| Crystal | Symmetry | Theory | Remark | Result |
|---|---|---|---|---|
| Na2CdGeSe3Te | Cm | DFT (PBEsol) | - | cell volume 440.2 Å³; number of atoms in the cell 16 |
| Ni6SiGe | P4/mmm | DFT-LDA | - | volume of the conventional unit cell (8 atoms) 82.83 Å³; volume per atom 10.35 Å³ |
| TlRbAu2O4 | Amm2 | DFT (PBEsol) | - | conventional cell volume 326.6 Å³; number of atoms in the cell 16 |
| Lu2AsTe | R3m | DFT (PBEsol) | - | volume of the conventional unit cell (hexagonal axes) 292.1 Å³; number of atoms in the cell 12 |
| Cu2CoGa | F-43m | DFT (r2SCAN) | - | unit cell volume (16 atoms) 191.5 Å³; volume per atom 11.97 Å³ |
| Ni4Si3Ge | Pm | GFN1-xTB (tight binding) | doubtful: it relaxed to a cell whose proportions differ from the given one's by over 8% | volume of the conventional unit cell 110.5 Å³; number of atoms in the cell 8 |
| TaNbTc2 | Fm-3m | DFT (r2SCAN) | - | cell volume 255.7 Å³; number of formula units Z 4 |
| La2NiC2 | I4/mmm | DFT (r2SCAN) | - | unit cell volume (Z = 2) 188.7 Å³ |